{"compound": "SnGe6Pb", "space_group": "P3m1", "method": "LDA", "unit-cell volume (8 atoms) [Å³]": 208.0}
{"compound": "CaWS4", "space_group": "I41/a, #88", "method": "SevenNet-0+D3(BJ) (machine-learned potential)", "unit cell volume [Å³]": 558.7, "number of formula units Z": 4}
{"compound": "Pb2ZnF6", "space_group": "Cmce, #64", "method": "HSE06", "conventional cell volume (Z = 4) [Å³]": 503.3}
{"compound": "PdCuSn6", "space_group": "R-3, #148", "method": "PBEsol", "unit cell volume (hexagonal axes) [Å³]": 559.4, "number of formula units Z": 3}
{"compound": "Cu6ZnAl", "space_group": "Fm-3m, #225", "method": "r2SCAN", "volume of the conventional unit cell [Å³]": 383.4, "number of formula units Z": 4, "volume per atom [Å³]": 11.98}
{"compound": "Ba3MoO6", "space_group": "R-3, #148", "method": "r2SCAN", "unit cell volume (hexagonal axes, 60 atoms) [Å³]": 1103}
{"compound": "HgZnSSe", "space_group": "P3m1, #156", "method": "MACE-MPA-0 (machine-learned potential)", "conventional cell volume [Å³]": 101.4, "number of formula units Z": 1}
{"compound": "PtMn4", "space_group": "I4/m", "method": "PET-OMat-S (machine-learned potential)", "remark": "not the ground state", "unit cell volume [Å³]": 128.1, "number of formula units Z": 2}
{"compound": "H4CoO2F2", "space_group": "C2/m, #12", "method": "rev-vdW-DF2", "unit cell volume (Z = 2) [Å³]": 149.8}
{"compound": "YNiC", "space_group": "P42/mmc", "method": "r2SCAN", "volume of the conventional unit cell (Z = 2) [Å³]": 90.60, "volume per atom [Å³]": 15.10}
{"compound": "Sc6Al2O", "space_group": "Fm-3m, #225", "method": "rev-vdW-DF2", "unit cell volume [Å³]": 679.0, "number of atoms in the cell": 36}
{"compound": "Na3LuI6", "space_group": "R3, #146", "method": "PET-MAD-S 1.6+D3(BJ) (machine-learned potential)", "cell volume (hexagonal axes, Z = 3) [Å³]": 1097}